r²SCAN run on Fe2NdSi2 (I4/mmm) finished: nearest neighbours (Fe–Si) = 2.42 Å, nearest neighbours (Nd–Si) = 3.06 Å